## α-Ti in P6_3/mmc, No. 194, shear strain of +1.5% between the [11-20] and [1-100] directions
HSE06 results
remark: without LO-TO splitting
highest optical phonon frequency at Γ: 180 cm-1